Formula, Symmetry, Method, Result
W5Co3Pt2, P4/mmm, MACE-MPA-0 (machine-learned potential), volume of the unit cell 140.7 Å³; number of formula units Z 1; volume per atom 14.07 Å³
Zr2AgAu2, P4/mbm, DFT (r2SCAN), unit-cell volume (10 atoms) 200.3 Å³
cubic LiSrIrH6, F-43m, DFT (LDA), cell volume 368.7 Å³; number of atoms in the cell 36; volume per atom 10.24 Å³
tetragonal LaYS2, P4/mmm, rev-vdW-DF2, volume of the conventional unit cell 92.16 Å³; number of atoms in the cell 4; volume per atom 23.04 Å³